First-principles data

mBEEF gives LaIrGe(11-20) surface in P6$_{3}$/mmc, no. 194 (8.5-Å-thick slab) a density of states within about 0.2 eV of the Fermi level of 0.598 states/eV per atom.

r2SCAN gives CrFe$_{3}$Si$_{4}$ in P2$_{1}$, no. 4 a density of 6.12 g/cm³, an energy above competing phases of 23 meV/atom, a cohesive energy of 4.76 eV/atom and a states at Fermi level of 0.46 per eV per atom.

r2SCAN predicts that Zr6FeGe2 in P-62m has an electrons per atom (filled shells, Ge 4p) of 3.1 and a band centre from the Fermi level (filled shells, Ge 4p) of -2.61 eV.

r²SCAN+rVV10 predicts that Al (111) (Fm-3m)/PbO (100) (Pbcm) has a shortest distance across of 3.31 Å and an interface dipole of 0.562 eV.

HSE06 predicts that BaPrMn$_{2}$O$_{6}$ in P4/mmm, no. 123 (remark: 4f levels left out) has a calculated gap of one spin of 3.88 eV.

r2SCAN predicts that Li$_{4}$TaN$_{3}$ in Ibca, no. 73 has a highest polar longitudinal frequency of 876 cm-1.

r2SCAN gives KBa$_{2}$ReO$_{6}$ in P2$_{1}$/c, no. 14 a quadrupole coupling size (Ba) of 40.2 MHz, a highest NQR line (Ba) of 20.1 MHz, a field gradient Vzz (Re) of -1.59 ×10²¹ V/m², a field gradient's asymmetry (Re) of 0.80, a quadrupole coupling size (Re) of 74.8 MHz and a highest NQR line (Re) of 20.4 MHz.

AM05 gives Y$_{2}$ZrScP$_{2}$ in Immm, no. 71 a calculated band gap of 0.00 eV.

r²SCAN with hybrid band edges predicts that a-Al$_{0.8}$Ti$_{0.2}$O$_{1.6}$/GaN (remark: a learned potential made the glass) has a hole barrier of 1.333 eV.

full matrix elements in PBEsol, on HSE06's bands gives BeGeN2 in Pna21 a hole mobility from full matrix elements of 100 cm²/(V s).

MACE-MPA-0 (machine-learned potential) predicts that Zn$_{2}$HgSTe$_{2}$ in Imm2, no. 44 has a bulk modulus of 45 GPa.

r2SCAN predicts that Sc$_{3}$MgN in C2/m, no. 12 has a quadrupole coupling size (N) of 0.339 MHz and a highest NQR line (N) of 0.266 MHz.

r2SCAN gives AuF in I41/amd a formation energy of -0.61 eV per atom.

r2SCAN predicts that beryllium ammonium phosphate (NH$_{4}$BePO$_{4}$) in Pna2$_{1}$, no. 33 has a calculated non-polar reference's band gap of 5.36 eV.

HSE06 gives tetragonal spinel cadmium manganite an electronic permittivity of 4.62, a refractive index of 2.15, a birefringence of 0.237, a reflectance below the gap of 0.133 and an electronic polarisability of 11.0 Å³ per formula unit.

r²SCAN with HSE06 band edges predicts that interstitial O in rock-salt SrO in Fm-3m (in the growth that favours it most) has a formation energy with Fermi level at valence band top (charge 0) of 1.66 eV, a formation energy with Fermi level at valence band top (charge -1) of 5.10 eV and a formation energy with Fermi level at valence band top (charge -2) of 7.89 eV.